First-principles data

1. tetragonal indium(II) sulfide (I4/mcm, no. 140): revPBE+D3 volume of the unit cell 419.8 Å³, number of formula units Z 8
2. orthorhombic Rh2Y2Sb (Immm, no. 71): GGA-PBEsol volume of the unit cell 205.7 Å³, number of atoms in the cell 10